Calculated properties

Crystal & Symmetry & System & Theory & Result \\
\hline
LaYIn2Sc4Te4 & I4mm & - & r2SCAN & density of states within about 0.4 eV of the Fermi level 0.848 states/eV per atom; highest zone-centre vibration of the computed cell 260.1 cm⁻¹ \\
Y₆Pd₂LiAg₃ & I4mm, No. 107 & - & GAM & density of states within about 0.4 eV of the Fermi level 0.971 states/eV per atom \\
ScAgGa & P31m, No. 157 & neutral vacant gallium site (VGa), 27-atom host supercell & HSE06 & density of states within about 0.4 eV of the Fermi level 0.397 states/eV per atom \\
ordered V₄Mo₀.₅W₀.₅Al & I4/mmm, No. 139 & - & vdW-DF3-opt1 & density of states within about 0.4 eV of the Fermi level 0.960 states/eV per atom \\